First-principles data

Formula & Space group & Theory & Result \\
\hline
orthorhombic Fe1 Si1 V1 & Amm2, No. 38 & r2SCAN meta-GGA & hull distance 16 meV/atom; E_coh per atom 5.09 eV per atom; DOS at the Fermi level 0.66 per eV per atom; band value of the electronic specific heat coefficient 4.65 mJ/(mol K²); crystallographic density Dx 6.10 g/cm³ \\
trigonal C1 Sc1 Sn1 Ti1 & P-3m1, No. 164 & r2SCAN meta-GGA & hull distance 72 meV/atom; E_coh per atom 5.66 eV per atom; DOS at the Fermi level 0.53 per eV per atom; band value of the electronic specific heat coefficient 5.00 mJ/(mol K²); crystallographic density Dx 5.63 g/cm³; formation energy with SOC -0.766 eV per atom \\
tetragonal Sn1 Zn1 Zr4 & P4/mcc, No. 124 & r2SCAN meta-GGA & hull distance 68 meV/atom; E_coh per atom 4.91 eV per atom; DOS at the Fermi level 0.97 per eV per atom; band value of the electronic specific heat coefficient 13.74 mJ/(mol K²); crystallographic density Dx 7.05 g/cm³; formation energy with SOC -0.327 eV per atom \\
orthorhombic Bi3 Ca1 Pd2 & Pmc2_1, No. 26 & r2SCAN+rVV10 & hull distance 60 meV/atom; E_coh per atom 3.59 eV per atom; DOS at the Fermi level 0.37 per eV per atom; band value of the electronic specific heat coefficient 5.22 mJ/(mol K²); crystallographic density Dx 10.1 g/cm³; formation energy with SOC -0.439 eV per atom \\
orthorhombic Eu3 Ga8 & Immm, No. 71 & r2SCAN meta-GGA & hull distance 0.0 meV/atom; E_coh per atom 3.25 eV per atom; DOS at the Fermi level 0.59 per eV per atom; band value of the electronic specific heat coefficient 15.3 mJ/(mol K²); crystallographic density Dx 6.98 g/cm³ \\
hexagonal Bi1 Si3 Zr5 & P6_3/mcm, No. 193 & r2SCAN meta-GGA & hull distance 254 meV/atom; E_coh per atom 5.57 eV per atom; DOS at the Fermi level 0.38 per eV per atom; band value of the electronic specific heat coefficient 8.10 mJ/(mol K²); crystallographic density Dx 6.93 g/cm³; formation energy with SOC -0.597 eV per atom \\
orthorhombic Ge4 Ni4 Pr3 & Immm, No. 71 & r2SCAN meta-GGA & hull distance 67 meV/atom; DOS at the Fermi level 0.72 per eV per atom; band value of the electronic specific heat coefficient 18.6 mJ/(mol K²); crystallographic density Dx 7.60 g/cm³ \\
monoclinic Au4 Mg1 Pd1 & C2/m, No. 12 & r2SCAN meta-GGA & hull distance 28 meV/atom; E_coh per atom 3.58 eV per atom; DOS at the Fermi level 0.28 per eV per atom; band value of the electronic specific heat coefficient 3.96 mJ/(mol K²); crystallographic density Dx 15.06 g/cm³; formation energy with SOC -0.335 eV per atom \\
tetragonal As1 Cr2 O6 & P4_2/mnm, No. 136 & r2SCAN+U & hull distance 8 meV/atom; DOS at the Fermi level 0.22 per eV per atom; band value of the electronic specific heat coefficient 4.68 mJ/(mol K²); crystallographic density Dx 5.36 g/cm³ \\
tetragonal Al4 Au1 Cu15 & P4/mmm, No. 123 & r2SCAN meta-GGA & hull distance 15 meV/atom; E_coh per atom 3.97 eV per atom; DOS at the Fermi level 0.32 per eV per atom; band value of the electronic specific heat coefficient 15.2 mJ/(mol K²); crystallographic density Dx 8.51 g/cm³; formation energy with SOC -0.158 eV per atom \\
rhombohedral Ag1 Ba6 Rh1 & R-3, No. 148 & r2SCAN meta-GGA & hull distance 23 meV/atom; E_coh per atom 2.74 eV per atom; DOS at the Fermi level 0.80 per eV per atom; band value of the electronic specific heat coefficient 15.04 mJ/(mol K²); crystallographic density Dx 4.14 g/cm³ \\
tetragonal Al1 Ca2 Cu3 Ge4 & P-4m2, No. 115 & r2SCAN meta-GGA & hull distance 11 meV/atom; E_coh per atom 3.92 eV per atom; DOS at the Fermi level 0.22 per eV per atom; band value of the electronic specific heat coefficient 5.2 mJ/(mol K²); crystallographic density Dx 5.53 g/cm³ \\
tetragonal Au2 Sr1 Zn6 & P4/mmm, No. 123 & r2SCAN meta-GGA & hull distance 72 meV/atom; E_coh per atom 2.24 eV per atom; DOS at the Fermi level 0.27 per eV per atom; band value of the electronic specific heat coefficient 5.76 mJ/(mol K²); crystallographic density Dx 8.94 g/cm³; formation energy with SOC -0.302 eV per atom \\
tetragonal Al1 Mn1 Ni1 Pd1 & I-4m2, No. 119 & r2SCAN meta-GGA & hull distance 58 meV/atom; E_coh per atom 4.46 eV per atom; DOS at the Fermi level 0.37 per eV per atom; band value of the electronic specific heat coefficient 3.48 mJ/(mol K²); crystallographic density Dx 7.69 g/cm³ \\
monoclinic Ce3 N6 Nd1 Y2 & C2/m, No. 12 & r2SCAN meta-GGA & hull distance 16 meV/atom; DOS at the Fermi level 0.52 per eV per atom; band value of the electronic specific heat coefficient 14.8 mJ/(mol K²); crystallographic density Dx 7.19 g/cm³; M_tot (excl. Nd 4f) 0.00 μB per formula unit \\
orthorhombic Ag5 Al1 Zn1 & Cmcm, No. 63 & r2SCAN meta-GGA & hull distance 66 meV/atom; E_coh per atom 2.77 eV per atom; DOS at the Fermi level 0.28 per eV per atom; band value of the electronic specific heat coefficient 4.62 mJ/(mol K²); crystallographic density Dx 8.74 g/cm³ \\